{"compound": "MnNi3", "space_group": "#139", "method": "r2SCAN meta-GGA", "stiffness coefficient c11 [GPa]": 258, "stiffness coefficient c12 [GPa]": 148, "stiffness coefficient c13 [GPa]": 157, "stiffness coefficient c33 [GPa]": 267, "stiffness coefficient c44 [GPa]": 145, "stiffness coefficient c66 [GPa]": 140}
{"compound": "Pd13B2", "space_group": "#2", "method": "r2SCAN meta-GGA", "stiffness coefficient c11 [GPa]": 235, "stiffness coefficient c12 [GPa]": 140, "stiffness coefficient c13 [GPa]": 144, "stiffness coefficient c22 [GPa]": 235, "stiffness coefficient c23 [GPa]": 147, "stiffness coefficient c33 [GPa]": 230}
{"compound": "SrAg5", "space_group": "#191", "method": "r2SCAN meta-GGA", "stiffness coefficient c11 [GPa]": 94.9, "stiffness coefficient c12 [GPa]": 51.6, "stiffness coefficient c13 [GPa]": 54.3, "stiffness coefficient c33 [GPa]": 128, "stiffness coefficient c44 [GPa]": 23.2}
{"compound": "Zr5PtZn4", "space_group": "#123", "method": "r2SCAN meta-GGA", "stiffness coefficient c11 [GPa]": 147, "stiffness coefficient c12 [GPa]": 113, "stiffness coefficient c13 [GPa]": 111, "stiffness coefficient c33 [GPa]": 148, "stiffness coefficient c44 [GPa]": 57.8, "stiffness coefficient c66 [GPa]": 58.6}
{"compound": "Ca7Si3N2", "space_group": "#10", "method": "r2SCAN meta-GGA", "stiffness coefficient c44 [GPa]": 38.0, "stiffness coefficient c55 [GPa]": 45.4, "stiffness coefficient c66 [GPa]": 39.4, "stiffness coefficient c15 [GPa]": -6.7, "stiffness coefficient c25 [GPa]": 7.2, "stiffness coefficient c35 [GPa]": 2.9}
{"compound": "Zr5Co4Pt", "space_group": "#123", "method": "r2SCAN meta-GGA", "stiffness coefficient c11 [GPa]": 196, "stiffness coefficient c12 [GPa]": 104, "stiffness coefficient c13 [GPa]": 112, "stiffness coefficient c33 [GPa]": 203, "stiffness coefficient c44 [GPa]": 58.8, "stiffness coefficient c66 [GPa]": 60.2}
{"compound": "MnPt5Sb", "space_group": "#123", "method": "r2SCAN meta-GGA", "stiffness coefficient c11 [GPa]": 269, "stiffness coefficient c12 [GPa]": 163, "stiffness coefficient c13 [GPa]": 159, "stiffness coefficient c33 [GPa]": 267, "stiffness coefficient c44 [GPa]": 80.4, "stiffness coefficient c66 [GPa]": 107}
{"compound": "(HNO3)(XeF2)", "space_group": "Pnma", "method": "r2SCAN+rVV10", "stiffness coefficient c44 [GPa]": 1.4, "stiffness coefficient c55 [GPa]": 13.4, "stiffness coefficient c66 [GPa]": 9.4}